DFT results

Ta3W (space group No. 71) by r²SCAN -> rms displacement along one axis at 0 K (Ta) 0.028 Å, rms displacement along one axis at 0 K (W) 0.027 Å
CdGa4As4Te (space group No. 160) by PET-OMat-S+D3(BJ) (machine-learned potential) -> volume 24.9 Å³/atom
LaNiZn (space group Pnma), (210) surface by RPBE -> adsorption energy of whole N2 in RPBE -0.23 eV
Y2Zn7Al (space group P-4m2) by r²SCAN -> reflectance (450 nm) 45 %, reflectance (550 nm) 49 %, reflectance (633 nm) 49 %, reflectance (650 nm) 51 %
CuPt-ordered In0.5Ga0.5P by HSE06 + SOC -> undoped conductivity over relaxation time (900 K) 0.00052 ×10¹⁸ per Ω m s
cubic ZnS (100)/LaN (100) by r2SCAN+rVV10 -> work of separation 1.48 J/m², shortest distance across 1.96 Å, interface dipole 1.91 eV
KNaO (space group P4/nmm), at 300 K by r²SCAN -> lattice thermal conductivity 2.2 W/(m K), isotopically pure lattice thermal conductivity 2.2 W/(m K), lattice thermal conductivity in 100 nm grains 2.0 W/(m K), lattice thermal diffusivity 0.94 mm²/s, isochoric heat capacity 2.33 MJ/(m³ K), heat capacity weighted anharmonic linewidth percent of frequency 5.8
ordered NaBr0.5Cl0.5O3 (space group No. 4) by r²SCAN -> formation energy -0.67 eV/atom
V3Cr3Sn2 (space group No. 155), 1/1 superlattice by r2SCAN+rVV10 -> formation energy 0.10 eV/atom
amorphous Si0.74Ta0.26O1.712N0.279 by r²SCAN (remark: a learned potential made the glass) -> calculated gap with tail states 2.795 eV
YVPt2Sn2 (space group No. 31) by r²SCAN -> bulk over shear modulus 2.43, longitudinal sound speed 4.40 km/s, transverse sound speed 2.27 km/s, mean sound speed 2.54 km/s, Debye temperature 273 K, minimum lattice thermal conductivity 0.65 W/(m K)
Y3AlSe2 (space group No. 71) by r2SCAN+rVV10 -> absorption of a small sphere in water (400 to 700 nm) 22 μm²/μm³, absorption of a small sphere in water (700 to 1350 nm) 7.7 μm²/μm³
CaCu2GaF8 (space group No. 12) by r²SCAN -> log moment slope with log volume -0.02, hydrostatic bulk modulus 71.0 GPa
Cu2NiO4 (space group No. 15) by r2SCAN+U -> largest atomic moment 1.68 μB, magnetisation 0.00 T, lead of parallel spins over the best other order -12 meV per magnetic atom
Ba2Pd2Al (space group No. 166) by r2SCAN+rVV10 -> plasma frequency 3.65 eV, rms Fermi velocity 5.54 ×10⁵ m/s, resistivity times mean free path 22.3 ×10⁻¹⁶ Ω m², lowest plasma frequency 1.86 eV, highest plasma frequency 4.27 eV, resistivity times mean free path along best axis 16.9 ×10⁻¹⁶ Ω m²
TaNiSe3 (space group Ama2) by r2SCAN+rVV10 -> volume 22.5 Å³/atom